Calculated properties

formula	symmetry	theory	result
sodium lithium oxide (NaLi7O4)	#8	SevenNet-0 (machine-learned potential)	cell volume V 220.9 Å³; number of formula units Z 2; volume per atom 9.204 Å³
W4Ge3Si5	Cm	AM05	volume of the unit cell (24 atoms) 335.1 Å³
sphalerite-type CdTe	-	PET-MAD-S 1.6+D3(BJ) (machine-learned potential)	unit cell volume (Z = 4) 276.1 Å³; volume per atom 34.51 Å³
Ru3PtNiAl5	P4mm	SevenNet-l3i5 (machine-learned potential)	unit-cell volume 135.5 Å³; number of atoms in the cell 10
Ca2Ag4Zn3Ga intermetallic	#115	MACE-MPA-0 (machine-learned potential)	volume of the conventional unit cell 209.8 Å³; number of atoms in the cell 10
Y2Au6Cd intermetallic	#139	r2SCAN	volume of the unit cell (18 atoms) 364.0 Å³
Nb2MnAl3 intermetallic	#194	r2SCAN	cell volume 186.5 Å³; number of atoms in the cell 12
Hf5CuSn3 intermetallic	#193	r2SCAN+rVV10	unit-cell volume (Z = 2) 362.3 Å³